| Crystal | Space group | Case | Method | Remark | Result | experimental value |
|---|---|---|---|---|---|---|
| V2NiGa | Immm, orthorhombic | - | r²SCAN + SOC | - | orbital moment μL of V for spins parallel to the c axis -0.014 μB; orbital moment of V for a-axis magnetisation -0.012 μB | - |
| MnCrNbO6 | P4_2nm, tetragonal | - | r²SCAN+U | - | Néel temperature TN 38 K; T_MFA 73 K; Weiss temperature θW 34 K; width of the magnon spectrum 28 meV; maximum magnon propagation speed 2.2 km s⁻¹; lowest magnon velocity 0.94 km s⁻¹ | - |
| Y3Fe7Al2 | R-3m, rhombohedral | - | r2SCAN | - | compression modulus 94 GPa | - |
| ordered Hf0.25Ti0.75N | Cmmm, orthorhombic | - | r2SCAN | - | resistivity × MFP, worst axis 7.62 ×10⁻¹⁶ Ω m² | - |
| In2GaF5 | C2/c, monoclinic | - | r²SCAN+rVV10 | - | In-projected mean phonon frequency 71 cm-1; Ga-projected mean phonon frequency 252 cm-1; F-projected mean phonon frequency 273 cm-1 | - |
| Ca3Au7Si4 | Imm2, orthorhombic | - | r2SCAN | - | density of states at the Fermi energy including spin-orbit interaction 0.31 per eV per atom | - |
| C10H8CdClN3O2 | P-1, triclinic | - | r²SCAN+rVV10 | - | nearest-neighbour bond length d(C–H) 1.08 angstrom; nearest-neighbour bond length d(C–O) 1.26 angstrom; nearest-neighbour bond length d(C–N) 1.33 angstrom; closest N–N contact distance 1.34 angstrom; nearest-neighbour bond length d(Cd–N) 2.30 angstrom; nearest-neighbour bond length d(Cd–Cl) 2.58 angstrom | - |
| Eu3Rh4Pb13 | Pm-3n | - | r2SCAN | metallic, and in good metals electrons carry most of the heat | K/G 2.61; longitudinal sound velocity 2.93 km s⁻¹; transverse speed of sound 1.48 km s⁻¹; average elastic wave velocity vm 1.66 km s⁻¹; characteristic Debye temperature Θ 167 K; amorphous limit of the lattice thermal conductivity 0.37 W/mK | - |
| LuNi2Si2 | I4/mmm, tetragonal | -1% [100] uniaxial strain | PET-OMat-S (machine-learned potential) | - | strain-induced change in total energy 0.800 meV per atom; tension-positive uniaxial stress -1.747 GPa | - |
| GaSe2 | P1, triclinic | Cl-on-Se substitution, Wyckoff position 1a (0.5, 0.89, 0.24) | r²SCAN+rVV10 with HSE06 band edges | - | E(+/-) - E_VBM 0.80 eV; E_CBM - E(+/-) 0.80 eV | - |
| Fr2LiPuBr6 | Fm-3m, cubic | - | r²SCAN+rVV10 | - | magnetic moment per atom 0.50 μ_B/atom | - |
| ScHf3P4 | P2/c, monoclinic | - | r2SCAN | - | resistivity × MFP, worst axis 16.9 ×10⁻¹⁶ Ω m² | - |
| GaP/In0.1875Al0.8125P on GaP(001) | - | - | HSE06 + SOC | - | CBM of In0.1875Al0.8125P relative to GaP -0.531 eV; VBM of GaP relative to In0.1875Al0.8125P 0.385 eV; calculated Eg(GaP) 2.218 eV; calculated Eg(In0.1875Al0.8125P) 2.072 eV | - |
| MgCoP | P4/nmm, tetragonal | - | r2SCAN | - | shear modulus μ 74.4 GPa; E 184 GPa; Poisson's ratio 0.24; D_calc 4.59 g cm⁻³; bulk modulus B 116 GPa; elastic anisotropy index Aᵁ 0.03 | - |
| CaAg2(CO3)2 | R-3, rhombohedral | (01-18) surface, O-terminated, with AgO beneath, from the bulk band edges | HSE06 | - | valence band maximum below the vacuum level 6.70 eV | - |
| Cs3Sr4F12 | Im-3 | - | r2SCAN | - | local magnetic moment on F 0.08 μB | - |
| Tl3Pb2BiSe6 | C2/m, monoclinic | - | r²SCAN+rVV10 | - | formation energy from the elements -0.48 eV per atom | - |
| Ca3AlP3 | Pnma, orthorhombic | P self-interstitial | r²SCAN with HSE06 band edges | further charges may be stable | 300 K emission peak width (FWHM) for capture of a VBM hole by the 0 charge state 0.37 eV | - |
| Ni4As3SeS4 | R3 | - | r2SCAN | - | compression modulus 100 GPa | - |
| Gd2Cu(SO4)2(TeO3)2 | P-1, triclinic | - | r²SCAN+U | - | saturation magnetization 0.61 T | - |
| Cu2CdGeSe2S2 | Fmm2, orthorhombic | (111) surface, terminated by a half layer of Cd, with Se beneath, from the bulk band edges | r2SCAN | - | valence band maximum below the vacuum level 4.69 eV | - |
| La2CBr2 | R-3m, rhombohedral | - | r²SCAN+rVV10 | - | splitting of the top two valence bands 0.13 eV | - |
| AgInTe2 | Pna2_1, orthorhombic | - | PBEsol | - | formation energy from the elements -0.21 eV per atom | AgInTe2 (I-42d): formation enthalpy -123 kJ/mol, or -0.3187 eV/atom |
| Ca2Ag3In2 | C2/m, monoclinic | (001) surface, film thickness 19.6 Å | PBEsol | - | electron work function 4.01 eV | - |